Computed values

crystal & symmetry & system & theory & cleaving energy [J m⁻²] \\
\hline
Ga$_{8}$Te$_{3}$Se$_{5}$ & Cm & free-standing 2D crystal, 2L & rVV10 & 0.4 \\